Calculated properties

formula  space group  functional  remark  result
K<sub>2</sub>NaAs  P6<sub>3</sub>/mmc  r2SCAN+rVV10  -  cell volume (Z = 2) 253.0 Å³
SrMg2Hg6  Immm  PET-OMAD-S (machine-learned potential)  doubtful: it relaxed to a cell whose proportions differ from the given one's by over 8%  cell volume (Z = 2) 424.2 Å³
KRhO<sub>2</sub>  P6<sub>3</sub>/mmc  DFT (r2SCAN)  -  conventional cell volume (Z = 2) 100.5 Å³; volume per atom 12.56 Å³
CaCoGeSi<sub>2</sub>  I4mm  PET-OMat-S (machine-learned potential)  -  cell volume V (Z = 2) 167.0 Å³